Ca6Br5Cl7 (space group Amm2, #38) by r²SCAN+rVV10 shifted to the HSE06 gap -> direct optical absorption onset E_onset at 1 μm⁻¹ 6.62 eV, calculated absorption threshold measured from the band-gap energy 0.38 eV, direct optical absorption onset E_onset at 10 μm⁻¹ 6.95 eV, direct contribution to the absorption coefficient at 589 nm 0.00 per μm, ideal solar cell efficiency for a 0.5 μm thick absorber with direct absorption only 0.0 %
Cs3ReO5 (space group Cmcm, #63) by r2SCAN -> E above hull 0.0 meV/atom, atomisation energy per atom 4.62 eV/atom, density ρ 5.66 g/cc, ΔH_f (incl. SOC) -1.974 eV/atom